Computed values

| Crystal | Symmetry | Case | Method | Result |
|---|---|---|---|---|
| CsLaO2 | R-3m | - | r2SCAN | orientationally averaged effective hole mass (harmonic average) 1.071 m_e |
| TiSnPt2S8 | C2/m | -0.8% uniaxial strain along [001] | GFN1-xTB (tight binding) | orientationally averaged effective hole mass (harmonic average) 0.628 m_e; E_strained − E_unstrained 0.188 meV per atom; axial stress under uniaxial loading (tensile positive) -0.372 GPa |
| LiAgAlGaS4 | I-4 | - | LAK | orientationally averaged effective hole mass (harmonic average) 1.358 m_e; E_mix (ref. LiAgAl2S4 and LiAgGa2S4, both I-42m) 0.460 meV per atom |
| CuAg3Hg2Si2S8 | P1 | at 1 GPa | r2SCAN | orientationally averaged effective hole mass (harmonic average) 0.684 m_e |